First-principles data

[PET-OMat-S (machine-learned potential)] AlC2KO6 (R-3, No. 148): lowest Γ-point phonon frequency excluding acoustic modes (imaginary reported as negative) = 124.6 cm-1, mean phonon thermal conductivity κ_ph at a temperature of 300 K = 4.855 W/m-K, lattice thermal conductivity perpendicular to the c axis at 300 K = 6.376 W/m-K, lattice thermal conductivity parallel to c (300 K) = 1.812 W/m-K, mean phonon thermal conductivity κ_ph at 300 K, excluding phonon-isotope scattering = 4.876 W/m-K
[PBEsol] Cu2MgSi2Sr (P-3m1, No. 164): lowest Γ-point phonon frequency excluding acoustic modes (imaginary reported as negative) = 102.9 cm-1, basal-plane resistivity due to electron-phonon scattering at 300 K = 14.00 uOhm cm, phonon resistivity ρ_ph parallel to c at T = 300 K = 24.74 uOhm cm, λ = 0.341, electronic mean free path at T = 300 K = 9.562 nm
[r2SCAN] AgAsSr2 (R-3m, No. 166): lowest Γ-point phonon frequency excluding acoustic modes (imaginary reported as negative) = 61.09 cm-1, mean phonon thermal conductivity κ_ph at a temperature of 300 K = 0.937 W/m-K, lattice thermal conductivity perpendicular to the c axis at 300 K = 1.037 W/m-K, lattice thermal conductivity parallel to c (300 K) = 0.736 W/m-K, mean phonon thermal conductivity κ_ph at 300 K, excluding phonon-isotope scattering = 0.938 W/m-K
[PBEsol] O4Sc2Sr (P2_1/m, No. 11): lowest Γ-point phonon frequency excluding acoustic modes (imaginary reported as negative) = 82.40 cm-1, mean clamped-ion dielectric constant = 4.167, static refractive index n(0) averaged over directions = 2.041
[r2SCAN] InO4Ta (I4_1/a, No. 88), keeping the BiTaO4 lattice: lowest Γ-point phonon frequency excluding acoustic modes (imaginary reported as negative) = -42.68 cm-1, mean clamped-ion dielectric constant = 4.802, static refractive index n(0) averaged over directions = 2.191, birefringence (n_e − n_o) = -0.130
[BEEF-vdW] Cs2HgS2 (I4/mmm): lowest Γ-point phonon frequency excluding acoustic modes (imaginary reported as negative) = 20.17 cm-1
[r2SCAN] Cu2GaInTe4 (I-42m, No. 121): lowest Γ-point phonon frequency excluding acoustic modes (imaginary reported as negative) = 51.36 cm-1
[PET-OMat-S (machine-learned potential)] In2Se4Zn (P-42m, No. 111), biaxial ε_∥ = +1%, (001) plane: lowest Γ-point phonon frequency excluding acoustic modes (imaginary reported as negative) = 57.25 cm-1
[r2SCAN] Cu3V (Pm-3m, No. 221), keeping the VIr3 lattice: lowest Γ-point phonon frequency excluding acoustic modes (imaginary reported as negative) = 131.8 cm-1
[HSE06] MgPd3Cu2 (P-3m1): lowest Γ-point phonon frequency excluding acoustic modes (imaginary reported as negative) = 96.53 cm-1
[LDA] NiSbTi (P4/nmm, No. 129): lowest Γ-point phonon frequency excluding acoustic modes (imaginary reported as negative) = 54.12 cm-1
[PET-OMat-S+D3(BJ) (machine-learned potential)] Al3As3GaSb (P3m1, No. 156): lowest Γ-point phonon frequency excluding acoustic modes (imaginary reported as negative) = 43.50 cm-1